When a F substitutional on Te in cubic RuTe₂ (growth conditions giving the lowest defect formation energy) is calculated with r²SCAN with HSE06 band edges, the formation energy (EF = Eg/2) is 1.67 eV.

When MgIn₂O₄ (P4₁22) is calculated with r²SCAN + spin-orbit coupling, the r2SCAN band gap with spin-orbit coupling is 2.10 eV.

When Ag₂ZnSnS₄ (I-42m) is calculated with r2SCAN meta-GGA, the B0 is 62 GPa.

We ran r²SCAN+U shifted to the HSE06 gap on Ca2Cr2O5 (Ima2) and found that its calculated E_onset − Eg is 0.22 eV, its photon energy at which the direct absorption coefficient reaches 10 μm⁻¹ is 4.13 eV, its optical absorption coefficient for vertical transitions at a wavelength of 589 nm is 0.00 per μm and its photovoltaic efficiency limit of a 0.5 μm film from direct optical transitions is 8.7 %.

When p-type transport in takedaite (Ca₃(BO₃)₂) is calculated with r²SCAN + spin-orbit coupling, the S (900 K, doping 1e+18 cm⁻³) is 780 uV/K, the S (900 K, doping 1e+19 cm⁻³) is 581 uV/K, the S (900 K, doping 1e+20 cm⁻³) is 383 uV/K and the S (900 K, doping 1e+21 cm⁻³) is 188 uV/K.

We ran r²SCAN+U on Bi2FeAlO6 (R3) (at 300 K) and found that its phonon thermal conductivity (κph) is 3.4 W m-1 K-1, its lattice thermal conductivity κl in the absence of isotopic disorder is 3.4 W m-1 K-1, its lattice contribution to the thermal conductivity with 100 nm grains is 2.3 W m-1 K-1, its thermal diffusivity of the lattice is 1.2 mm²/s, its heat capacity at constant volume (Cv) is 2.77 MJ/(m³ K) and its specific-heat-weighted anharmonic phonon linewidth in percent of frequency is 4.2.

We ran GW (G0W0 from PBE) on LaYCN2O2 (P3m1) (at 10 GPa) and found that its calculated electronic band gap is 5.07 eV.

We ran HSE06+D3 on GaBNAs (P-6m2) (-3% biaxial strain in the (0001) plane) and found that its out-of-plane strain ε⊥ for the (0001) orientation is 0.083 %.